DFT results

MgGe2O5 (Cmcm) was studied in r²SCAN, where its modulus of elasticity in shear equals 82 GPa and its modulus of elasticity equals 214 GPa.
Within r²SCAN, Pd$_{6}$CuAu (P4/mmm, no. 123) is found to have a modulus of elasticity in shear of 49.3 GPa, a modulus of elasticity of 135 GPa, a Poisson's coefficient ν of 0.37, a density of 12.6 g/cm^3, a bulk modulus of elasticity of 175 GPa and a universal anisotropy index A^U of 1.5.
LaCu2GeSi (I4mm) was studied in r²SCAN, where its modulus of elasticity in shear equals 65.5 GPa, its modulus of elasticity equals 163 GPa, its Poisson's coefficient ν equals 0.25, its density equals 6.94 g/cm^3, its bulk modulus of elasticity equals 107 GPa and its universal anisotropy index A^U equals 0.29.
Li2MnF6 (P-3m1) was studied in r2SCAN+U, where its modulus of elasticity in shear equals 34.6 GPa, its modulus of elasticity equals 85.6 GPa, its Poisson's coefficient ν equals 0.24, its density equals 3.36 g/cm^3, its bulk modulus of elasticity equals 54.6 GPa and its universal anisotropy index A^U equals 0.14.
BaSeF6 (R-3m) was studied in r²SCAN, where its modulus of elasticity in shear equals 24.0 GPa, its modulus of elasticity equals 62.9 GPa, its Poisson's coefficient ν equals 0.31, its density equals 4.61 g/cm^3, its bulk modulus of elasticity equals 55.5 GPa and its universal anisotropy index A^U equals 0.65.
Sc$_{6}$As$_{3}$Se$_{2}$ (C2/m, no. 12) was studied in r²SCAN, where its modulus of elasticity in shear equals 50 GPa and its modulus of elasticity equals 122 GPa.
Within r²SCAN, LaIr$_{2}$Ga$_{3}$ (Cmcm, no. 63) is found to have a modulus of elasticity in shear of 48.8 GPa, a modulus of elasticity of 131 GPa, a Poisson's coefficient ν of 0.34, a density of 11.1 g/cm^3, a bulk modulus of elasticity of 133 GPa and a universal anisotropy index A^U of 0.70.
Ca$_{2}$RhCu$_{3}$ (R$\bar{3}$m, no. 166) was studied in r²SCAN, where its modulus of elasticity in shear equals 37.1 GPa, its modulus of elasticity equals 97.8 GPa, its Poisson's coefficient ν equals 0.32, its density equals 6.15 g/cm^3, its bulk modulus of elasticity equals 89.6 GPa and its universal anisotropy index A^U equals 0.37.